{"compound": "BaCl8Tl2U", "space_group": "Pmmm", "method": "r²SCAN+rVV10", "enthalpy of formation [eV atom⁻¹]": -2.05}
{"compound": "berndtite (S2Sn)", "space_group": "P-3m1", "method": "PBEsol+D3(BJ)", "remark": "doubtful: it includes the strain energy of another functional's geometry", "enthalpy of formation [eV atom⁻¹]": -0.60, "lab value": "formation enthalpy -154 kJ/mol (298 K)"}
{"compound": "As2CsGa2O7Rb", "space_group": "Imm2", "method": "DFT-r2SCAN", "energy above the ground-state hull [meV/atom]": 9, "atomisation energy per atom [eV atom⁻¹]": 4.35, "density [g/cc]": 4.10}
{"compound": "BaCdGeS4", "space_group": "Ama2", "method": "r²SCAN+rVV10", "lowest Γ-point optical vibrational wavenumber [cm⁻¹]": 40, "maximum phonon frequency ω_max at Γ (with NAC) [cm⁻¹]": 429, "average polar-mode frequency ⟨ω⟩ [cm⁻¹]": 131}